First-principles data

V2Si2O7 (space group P-31m) by r²SCAN+U => bulk modulus 166 GPa